DFT results

When Ga2Al2N3P (space group Pm) is calculated with PBEsol, the unit-cell volume is 103.3 Å³ and the number of atoms in the cell is 8.